Calculated properties

## ordered Mg0.5Zn0.5S [P3m1], under 2 GPa
PBEsol results
lowest optical phonon at the zone centre (negative if imaginary): 67.01 cm⁻¹
mean lattice thermal conductivity at 300 K: 14.63 W/(m K)
lattice thermal conductivity across the c axis at 300 K: 15.85 W/(m K)
lattice thermal conductivity along the c axis at 300 K: 12.21 W/(m K)
mean lattice thermal conductivity at 300 K with a single isotope of each element: 15.27 W/(m K)

## KHI2 [R-3m]
SevenNet-0 (machine-learned potential) results
remark: doubtful: it relaxed to a cell whose proportions differ from the given one's by over 8%
lowest optical phonon at the zone centre (negative if imaginary): -1052 cm⁻¹

## LaRhGe [P-6m2]
PBEsol results
lowest optical phonon at the zone centre (negative if imaginary): 92.21 cm⁻¹

## CuTlGeS4 [I-4], using the CuInGeS4 cell parameters
r2SCAN results
lowest optical phonon at the zone centre (negative if imaginary): 70.45 cm⁻¹

## BaPdTe2O6 [C2/c]
MACE-MPA-0 (machine-learned potential) results
lowest optical phonon at the zone centre (negative if imaginary): 37.33 cm⁻¹

## Rh4GaAlSn2 [Pmmm], on the lattice of Co4GaAlSn2
r2SCAN results
lowest optical phonon at the zone centre (negative if imaginary): 39.43 cm⁻¹

## Sn4SSe2Te [C2/m]
r2SCAN results
lowest optical phonon at the zone centre (negative if imaginary): -76.72 cm⁻¹

## ordered Al0.25In0.75N [P-43m]
PBEsol results
lowest optical phonon at the zone centre (negative if imaginary): 118.7 cm⁻¹